cubic AgPtMnGe in #216 by PET-OMat-S (machine-learned potential) → unit cell volume (Z = 4) 256.8 Å³, volume per atom 16.05 Å³
trigonal In$_2$CaSi$_2$ in #164 by r2SCAN → unit cell volume 122.1 Å³, number of formula units Z 1
hexagonal AuCuCa$_2$As$_2$ in #187 by r2SCAN → unit cell volume (Z = 1) 127.5 Å³
tetragonal B$_2$Al$_3$As$_5$ in #119 by PET-OMat-S (machine-learned potential) → unit cell volume 388.7 Å³, number of atoms in the cell 20, volume per atom 19.44 Å³
HgGeSe in P21/m by r²SCAN+rVV10 → unit cell volume (Z = 2) 145.9 Å³
monoclinic GaHgS$_2$Cl in #10 by optB88-vdW (remark: doubtful: it relaxed to a cell whose proportions differ from the given one's by over 8%) → unit cell volume (5 atoms) 121.4 Å³, volume per atom 24.27 Å³
tetragonal Zn$_2$CuAg in #123 by MACE-MPA-0 (machine-learned potential) → unit cell volume 58.22 Å³, number of formula units Z 1, volume per atom 14.55 Å³
Hf2V3NbN6 in P-6m2 by PBEsol → unit cell volume (Z = 1) 116.8 Å³, volume per atom 9.733 Å³